Simulation summary

Lu3CdN (space group Pm-3m) by PBEsol => VRH Poisson's ratio 0.206, polycrystalline longitudinal sound velocity 4.228 km s⁻¹, aggregate shear-wave velocity V_S 2.571 km s⁻¹, Debye temperature Θ_D from the average sound velocity 312.3 K
C13H8BrN3O (space group P-1) by r²SCAN+rVV10 => first-neighbor distance r(H–N) 1.03 Å, first-neighbor distance r(C–H) 1.08 Å, smallest carbon–carbon separation d_min 1.21 Å, first-neighbor distance r(C–O) 1.22 Å, first-neighbor distance r(C–N) 1.33 Å, first-neighbor distance r(C–Br) 1.79 Å